First-principles data

When hexagonal Au$_{15}$Pt (P$\bar{6}$m2) is calculated with PBEsol, the density of states within about 0.4 eV of the Fermi level is 0.330 states/eV per atom.
When the Hf$_{Ta}$ defect in tetragonal Pt$_{2}$MnTa (P4/mmm) (1 in 8) is calculated with r2SCAN+rVV10 (remark: doubtful: the average over energy may be far from the value at the Fermi level itself, and can even change the other way), the density of states within about 0.4 eV of the Fermi level is 0.382 states/eV per atom and the spin polarisation near the Fermi level is -47.34 %.
We ran rMS-RPBEl on the Ta$_{Re}$ defect in tetragonal ReCaBa$_{2}$O$_{6}$ (1 in 4) and found that its density of states within about 0.4 eV of the Fermi level is 0.362 states/eV per atom.
We ran HSE12s on Zr substituting for Pt in L12 TiPt3 (Pm-3m) (16.7% Zr) and found that its density of states within about 0.4 eV of the Fermi level is 0.591 states/eV per atom.
We ran HSE06 on Co6LiZnGa4 (I4/mmm) (+1% biaxial strain in the (100) plane, other dimensions held) and found that its density of states within about 0.4 eV of the Fermi level is 0.288 states/eV per atom, its energy relative to the unstrained cell is 2.767 meV/atom and its mean in-plane stress, positive in tension is 3.784 GPa.
When orthorhombic Cu$_{4}$Pd$_{4}$La$_{3}$ (Immm) is calculated with OFR2, the density of states within about 0.4 eV of the Fermi level is 0.447 states/eV per atom.
When S substituting for O (next to 4 Ga) in CuGa5O8 (F-43m) (1 in 16) is calculated with r2SCAN, the density of states within about 0.4 eV of the Fermi level is 0.224 states/eV per atom, the net spin moment of the cell is 0.060 μB and the largest spin moment on one atom is 0.057 μB.
We ran LDA on tetragonal Cd$_{5}$Ag (I4/mcm) and found that its density of states within about 0.4 eV of the Fermi level is 0.319 states/eV per atom.